Simulation summary

| Crystal | Space group | Method | Remark | Result |
|---|---|---|---|---|
| wurtzite SiGe | P63mc, #186 | HSE06 | - | conventional cell volume 85.47 Å³; number of formula units Z 2 |
| Sn3SiGe2O12 | P2, #3 | rigid-ion Morse (force field) | doubtful: it relaxed to a cell whose proportions differ from the given one's by over 8% | cell volume V (Z = 1) 329.6 Å³; volume per atom 18.31 Å³ |
| cubic ZrAl3 | - | optB88-vdW | - | volume of the unit cell 69.32 Å³; number of atoms in the cell 4 |
| Zr5In | P-62m | optB86b-vdW | - | conventional cell volume 135.0 Å³; number of formula units Z 1; volume per atom 22.49 Å³ |
| In4Al3As4Bi3 | R3m, #160 | PET-OMAD-S (machine-learned potential) | - | unit cell volume (hexagonal axes) 1242 Å³; number of atoms in the cell 42 |
| cubic perovskite PbTiO3 | - | PBEsol | - | unit cell volume 60.24 Å³; number of formula units Z 1 |
| K2Cu3ScO6 (potassium copper scandium oxide) | R-3m, #166 | r²SCAN | - | volume of the conventional unit cell (hexagonal axes) 578.9 Å³; number of atoms in the cell 36 |
| Zn4InP5 (zinc indium phosphide) | Pm, #6 | r2SCAN+rVV10 | - | cell volume V (Z = 2) 395.6 Å³; volume per atom 19.78 Å³ |
| Pd2Co2SeSTe2 | P3m1, #156 | PBE | - | unit-cell volume 142.7 Å³; number of formula units Z 1 |
| SrCu2GeS4 | P3121, #152 | HSE06 | - | unit cell volume (Z = 3) 504.0 Å³ |
| Cs2BaCa2Se4 (cesium barium calcium selenide) | C2/m, #12 | PET-OMAD-S (machine-learned potential) | - | unit cell volume 681.0 Å³; number of formula units Z 2; volume per atom 37.84 Å³ |
| ZrSSe | P-6m2 | optB88-vdW | - | volume of the conventional unit cell 145.8 Å³; number of formula units Z 2; volume per atom 24.29 Å³ |